First-principles data

compound & space group & system & functional & E$_{ads}$(C) from RPBE [eV] & E$_{ads}$(O) from RPBE [eV] & ΔE_C* − ΔE_O* (RPBE) [eV] \\
\hline
NiCoMnGe & #129 & (112)-oriented surface, slab: large & RPBE & 1.57 & -0.37 & 1.94 \\
Co$_{3}$Mn$_{5}$ & #65 & (221)-oriented surface, slab: large & RPBE & 1.46 & -1.16 & 2.62 \\